r2SCAN+rVV10 run on Dy2O2S (No. 164) finished: unit cell volume = 81.15 Å³, number of formula units Z = 1
SG4 run on Ba4O2TeSe (Amm2) finished: unit-cell volume = 491.2 Å³, number of atoms in the cell = 16
DFT (PBE) run on MnNi2Pt (No. 47) finished: cell volume V (4 atoms) = 51.31 Å³
SevenNet-0 (machine-learned potential) run on NaO3Ta (No. 167) finished: volume of the unit cell (hexagonal axes, Z = 6) = 367.0 Å³, volume per atom = 12.23 Å³
DFT (r2SCAN) run on AlGaP2 (No. 26) finished: unit cell volume = 163.4 Å³, number of atoms in the cell = 8, volume per atom = 20.43 Å³
DFT (r2SCAN) run on Au2Ba3I2O4Sr (No. 8) finished: unit cell volume = 667.3 Å³, number of formula units Z = 2, volume per atom = 27.81 Å³
rVV10 run on Mo2S3Te (No. 10) finished: unit-cell volume = 245.4 Å³, number of atoms in the cell = 12
DFT (PBEsol) run on LiS2Y (No. 166) finished: unit cell volume (hexagonal axes, 12 atoms) = 235.2 Å³, volume per atom = 19.60 Å³
DFT (PBEsol) run on F6KNaV (No. 216) finished: conventional cell volume = 553.7 Å³, number of atoms in the cell = 36
PET-OMAD-S (machine-learned potential) run on alpha-quartz GeO2 finished: volume of the conventional unit cell = 122.5 Å³, number of atoms in the cell = 9, volume per atom = 13.61 Å³
DFT (r2SCAN) run on In5P3Sb2 (Imm2) finished: unit cell volume = 584.0 Å³, number of formula units Z = 2, volume per atom = 29.20 Å³
DFT (PBEsol) run on BaIn2 (No. 74) finished: cell volume V = 373.8 Å³, number of atoms in the cell = 12
hybrid DFT (HSE06) run on RbAu3Te2 (P-3m1) finished: unit cell volume (6 atoms) = 217.6 Å³
DFT (PBE) run on CCr2Mo2N3 (No. 156) (remark: doubtful) finished: cell volume V (Z = 1) = 73.83 Å³
DFT (r2SCAN) run on RuV2 (No. 164) finished: unit cell volume (6 atoms) = 79.14 Å³
CHGNet 0.3.0 (machine-learned potential) run on Rh (Fm-3m) finished: volume of the conventional unit cell = 56.94 Å³, number of atoms in the cell = 4, volume per atom = 14.23 Å³
DFT (r2SCAN) run on ZnO (Pm-3m) finished: unit cell volume (Z = 1) = 18.52 Å³
r2SCAN+rVV10 run on CNbO4 (No. 12) finished: volume of the unit cell (Z = 4) = 365.3 Å³, volume per atom = 15.22 Å³
DFT (PBE) run on Rh3Ti (No. 194) finished: unit-cell volume = 114.3 Å³, number of atoms in the cell = 8, volume per atom = 14.29 Å³
MACE-MPA-0 (machine-learned potential) run on Mo2N (No. 166) finished: unit cell volume (hexagonal axes, Z = 3) = 106.7 Å³
MACE-MPA-0 (machine-learned potential) run on FeLa2MgSe6 (No. 148) finished: unit cell volume (hexagonal axes) = 718.4 Å³, number of atoms in the cell = 30
DFT (r2SCAN) run on O18Sr17 (No. 187) finished: unit cell volume = 1268 Å³, number of formula units Z = 2, volume per atom = 18.11 Å³
DFT (r2SCAN) run on Y2H5 (P4/mmm) finished: volume of the conventional unit cell (7 atoms) = 69.23 Å³
DFT (PBEsol) run on CdO4U (No. 65) finished: cell volume = 169.4 Å³, number of formula units Z = 2, volume per atom = 14.12 Å³